Calculated properties

- Si$_2$Te$_3$ (P6$_1$22, hexagonal): AMSET without the carriers' screening of phonons (r2SCAN's bands fitted to HSE06's, with spin-orbit coupling) n-type Seebeck coefficient S (10¹⁹ cm⁻³, 900 K, AMSET) -500 μV/K